Calculated properties

PtSeI [P21/m] by r²SCAN+D4 => cell volume V (Z = 4) 346.8 Å³
Ca4IrN3 [P21/m] by r²SCAN+rVV10 => volume of the conventional unit cell 284.0 Å³, number of atoms in the cell 16
ZnSe [P4/nmm] by PBE+D3(BJ) => unit cell volume 86.11 Å³, number of atoms in the cell 4
monoclinic BiO12SmV2W2 [P2_1, #4] by r²SCAN+U => unit-cell volume (36 atoms) 440.3 Å³
InYAl2N4 [P3m1] by PBE => cell volume V (Z = 1) 110.5 Å³
tetragonal Ir2Mo5Ti [P-4m2, #115] by r²SCAN => cell volume V (Z = 1) 123.0 Å³
monoclinic Ge4SSe3 [Pm, #6] by LDA => cell volume V 168.5 Å³, number of formula units Z 1
orthorhombic MoNbP4Ta2 [Pmm2, #25] by PBEsol => conventional cell volume (Z = 1) 121.4 Å³
K4InTaCl12 [R-3m] by PBEsol => cell volume (hexagonal axes) 1512 Å³, number of atoms in the cell 54
AlBNSb [Pmm2] by PBEsol => unit cell volume (Z = 1) 57.69 Å³
trigonal ordered In0.5Al1.5NP [P3m1, #156] by PET-OMat-S (machine-learned potential) => unit cell volume 130.7 Å³, number of atoms in the cell 8
cubic CoLiSbSc [F-43m, #216] by r²SCAN => conventional cell volume (Z = 4) 240.0 Å³
orthorhombic Cs2PbSb2Sr [Ibam, #72] by r²SCAN+rVV10 => unit cell volume (24 atoms) 1073 Å³, volume per atom 44.72 Å³
triclinic BiNaP2S6 [P1, #1] by r²SCAN => unit cell volume (Z = 2) 455.6 Å³
monoclinic BiGeO5Sb [Cm, #8] by CHGNet 0.3.0+D3(BJ) (machine-learned potential) => cell volume (Z = 4) 449.4 Å³
monoclinic Br4NaTi [P2_1/c, #14] by r²SCAN+rVV10 => conventional cell volume 329.5 Å³, number of formula units Z 2